We ran HSE on Al₆As₆BiIn₂Sb (Cm) and found that its unit-cell volume is 833.2 Å³ and its number of formula units Z is 2.

We ran GGA-PBEsol on Se₅V₂ (I4/mmm) and found that its unit-cell volume (14 atoms) is 468.3 Å³.

When F₈MgSb₂ (C2/m) is calculated with HSE06+D3, the unit-cell volume (22 atoms) is 316.8 Å³ and the volume per atom is 14.40 Å³.

When RuAu3 (Pm-3m) is calculated with HSE, the unit-cell volume (Z = 1) is 65.82 Å³.

When F₈Fe₅O₂ (P2₁) is calculated with r2SCAN+U, the unit-cell volume (30 atoms) is 351.3 Å³.

We ran PET-MAD-S 1.6 (machine-learned potential) on Ag₃Rb₃Sb₂ (R3̄m) and found that its unit-cell volume (hexagonal axes) is 816.0 Å³ and its number of atoms in the cell is 24.

When Pt₂Rb₄S₂SeTe (Cm) is calculated with revPBE0+SOC, the unit-cell volume is 614.6 Å³, the number of formula units Z is 2 and the volume per atom is 30.73 Å³.

When ScSbS2F2 (Pmn21) is calculated with optB88-vdW, the unit-cell volume is 239.6 Å³ and the number of atoms in the cell is 12.

We ran PET-MAD-S 1.6 (machine-learned potential) on AsGaMo₆ (Pm3̄) and found that its unit-cell volume (8 atoms) is 120.9 Å³ and its volume per atom is 15.11 Å³.

When AgCuNaPS₄ (I4̄) is calculated with BEEF-vdW, the unit-cell volume is 341.7 Å³ and the number of atoms in the cell is 16.

When BiNi₂Te₂ (P6₃/mmc) is calculated with r2SCAN+rVV10, the unit-cell volume (Z = 2) is 217.7 Å³.

We ran r2SCAN+rVV10 on ordered Cd₀.₂Mg₀.₈S₀.₂Te₀.₈ (Imm2) and found that its unit-cell volume (20 atoms) is 625.8 Å³.

We ran rVV10 on C2H2N2O (Pnma) (remark: doubtful: it relaxed to a cell whose proportions differ from the given one's by over 8%) and found that its unit-cell volume is 300.0 Å³ and its number of formula units Z is 4.

When AlN₄ScY₂ (I4̄) is calculated with MACE-MPA-0 (machine-learned potential), the unit-cell volume is 245.0 Å³ and the number of formula units Z is 2.

We ran rev-vdW-DF2 on AlB₃N₄ (P6̄m2) and found that its unit-cell volume is 161.5 Å³ and its number of formula units Z is 2.

When AlCuSc₄Te₈ (P4̄2m) is calculated with r²SCAN, the unit-cell volume is 496.9 Å³ and the number of formula units Z is 1.

We ran GGA-PBEsol on Ge₂NiPtTi₂ (P4̄m2) and found that its unit-cell volume (6 atoms) is 95.78 Å³ and its volume per atom is 15.96 Å³.

We ran GGA-PBEsol on Al₃InN₆Sc₂ (Cm) and found that its unit-cell volume is 241.8 Å³ and its number of formula units Z is 2.

When 3R-cuprous chromite is calculated with revTPSS, the unit-cell volume (hexagonal axes) is 128.8 Å³, the number of atoms in the cell is 12 and the volume per atom is 10.73 Å³.

When GeN (Cmc2₁) is calculated with r²SCAN, the unit-cell volume is 237.6 Å³, the number of formula units Z is 8 and the volume per atom is 14.85 Å³.

When MgGeAsP (I212121) is calculated with r²SCAN, the unit-cell volume (16 atoms) is 372.9 Å³.

We ran LDA on CuIn₂Ni₃ (P6̄m2) and found that its unit-cell volume (6 atoms) is 80.07 Å³.

When antiperovskite InLa₃O (Pm3̄m) is calculated with r²SCAN, the unit-cell volume (5 atoms) is 131.5 Å³.

When CdTe₂Zn (Pmc2₁) is calculated with SOGGA, the unit-cell volume is 244.6 Å³ and the number of formula units Z is 2.

We ran r²SCAN on cubic praseodymium dihydride and found that its unit-cell volume is 171.6 Å³ and its number of formula units Z is 4.

When L21 Cu₂InLa is calculated with r²SCAN, the unit-cell volume is 321.8 Å³, the number of formula units Z is 4 and the volume per atom is 20.11 Å³.

We ran r2SCAN+rVV10 on K₃P₂Tl (Ibam) and found that its unit-cell volume is 846.2 Å³, its number of formula units Z is 4 and its volume per atom is 35.26 Å³.

When fluorite magnesium fluoride (Fm3̄m) is calculated with GGA-PBE, the unit-cell volume (Z = 4) is 124.7 Å³.

When Sn2GeSi (P-4m2) is calculated with r2SCAN+SOC, the unit-cell volume (4 atoms) is 112.1 Å³.

We ran r²SCAN on Li3FeN2 (Ibam) and found that its unit-cell volume is 220.1 Å³ and its number of formula units Z is 4.

We ran r2SCAN+rVV10 on Hg₂SeTl₂ (R3̄m) and found that its unit-cell volume (hexagonal axes) is 424.3 Å³ and its number of formula units Z is 3.

We ran r2SCAN+rVV10 on double perovskite strontium chromium rhenium oxide (I4/m) and found that its unit-cell volume (Z = 2) is 235.8 Å³.